La3Au5Zn6 [Immm]
functional: r²SCAN
unit cell volume: 564.2 Å³
number of atoms in the cell: 28

SmB5P [P4mm]
functional: MACE-MPA-0 (machine-learned potential)
unit cell volume (Z = 1): 83.10 Å³

HoNiSb [F-43m]
functional: PBE0
unit cell volume: 247.9 Å³
number of formula units Z: 4

NiAs-type NiS
functional: SCAN+rVV10
unit cell volume (Z = 2): 51.79 Å³